r2SCAN+rVV10 run on Rb2Ca3Br8 (space group C2/m) finished: average atomic basin volume of rubidium from Bader analysis = 28.8 Å3, average atomic basin volume of calcium from Bader analysis = 13.8 Å3, average atomic basin volume of bromine from Bader analysis = 43.6 Å3
DFT (r2SCAN) run on Pd₆Pt₂Sb (space group Immm, #71) finished: average atomic basin volume of palladium from Bader analysis = 15.5 Å3, average atomic basin volume of platinum from Bader analysis = 17.6 Å3, average atomic basin volume of antimony from Bader analysis = 16.2 Å3
r2SCAN+rVV10 run on FrGdZnTe₃ (space group Cmcm, #63) finished: average atomic basin volume of francium from Bader analysis = 43.7 Å3, average atomic basin volume of gadolinium from Bader analysis = 18.5 Å3, average atomic basin volume of zinc from Bader analysis = 16.6 Å3, average atomic basin volume of tellurium from Bader analysis = 47.3 Å3
r2SCAN+rVV10 run on BaSrMgBi₂ (space group Cmc2₁, #36) finished: average atomic basin volume of barium from Bader analysis = 32.5 Å3, average atomic basin volume of strontium from Bader analysis = 21.2 Å3, average atomic basin volume of magnesium from Bader analysis = 9.2 Å3, average atomic basin volume of bismuth from Bader analysis = 60.8 Å3
DFT (r2SCAN) run on La₈Ga₂Ge (space group C2/m, #12) finished: average atomic basin volume of lanthanum from Bader analysis = 29.6 Å3, average atomic basin volume of gallium from Bader analysis = 33.8 Å3, average atomic basin volume of germanium from Bader analysis = 33.8 Å3
r2SCAN+rVV10 run on La6Ge2Bi3Te (space group C2/m) finished: average atomic basin volume of lanthanum from Bader analysis = 24.9 Å3, average atomic basin volume of germanium from Bader analysis = 39.3 Å3, average atomic basin volume of bismuth from Bader analysis = 45.7 Å3, average atomic basin volume of tellurium from Bader analysis = 42.5 Å3
DFT (r2SCAN) run on Y₅Sc (space group Cm, #8) finished: average atomic basin volume of yttrium from Bader analysis = 31.3 Å3, average atomic basin volume of scandium from Bader analysis = 32.2 Å3
DFT (r2SCAN) run on Sc2CoGaC (space group P4/mmm) finished: average atomic basin volume of scandium from Bader analysis = 10.8 Å3, average atomic basin volume of cobalt from Bader analysis = 15.3 Å3, average atomic basin volume of gallium from Bader analysis = 26.1 Å3, average atomic basin volume of carbon from Bader analysis = 13.0 Å3
r2SCAN+rVV10 run on mackinawite (iron(II) sulfide) finished: average atomic basin volume of iron from Bader analysis = 11.8 Å3, average atomic basin volume of sulfur from Bader analysis = 24.9 Å3
r2SCAN+U run on Li₃Mn₂O₅ (space group P1̄, #2) finished: average atomic basin volume of lithium from Bader analysis = 2.9 Å3, average atomic basin volume of manganese from Bader analysis = 7.1 Å3, average atomic basin volume of oxygen from Bader analysis = 12.7 Å3
r2SCAN+rVV10 run on Na(H2S)(SeH) (space group C2/m) finished: average atomic basin volume of sodium from Bader analysis = 10.9 Å3, average atomic basin volume of hydrogen from Bader analysis = 7.3 Å3, average atomic basin volume of selenium from Bader analysis = 44.7 Å3, average atomic basin volume of sulfur from Bader analysis = 36.7 Å3
r2SCAN+rVV10 run on Ca3La3YS8 (space group R-3m) finished: average atomic basin volume of calcium from Bader analysis = 13.5 Å3, average atomic basin volume of lanthanum from Bader analysis = 22.0 Å3, average atomic basin volume of yttrium from Bader analysis = 14.4 Å3, average atomic basin volume of sulfur from Bader analysis = 32.2 Å3
DFT (r2SCAN) run on Cu₆Au₃Ge (space group P2₁/m, #11) finished: average atomic basin volume of copper from Bader analysis = 11.3 Å3, average atomic basin volume of gold from Bader analysis = 18.4 Å3, average atomic basin volume of germanium from Bader analysis = 14.8 Å3
DFT (r2SCAN) run on ScPt₃Si₂ (space group C2/m, #12) finished: average atomic basin volume of scandium from Bader analysis = 11.1 Å3, average atomic basin volume of platinum from Bader analysis = 21.3 Å3, average atomic basin volume of silicon from Bader analysis = 10.5 Å3
DFT (r2SCAN) run on La₂YRu (space group Cmcm, #63) finished: average atomic basin volume of lanthanum from Bader analysis = 29.2 Å3, average atomic basin volume of yttrium from Bader analysis = 25.4 Å3, average atomic basin volume of ruthenium from Bader analysis = 34.5 Å3
r2SCAN+rVV10 run on AgSb₂ (space group P3̄m1, #164) finished: average atomic basin volume of silver from Bader analysis = 21.2 Å3, average atomic basin volume of antimony from Bader analysis = 27.1 Å3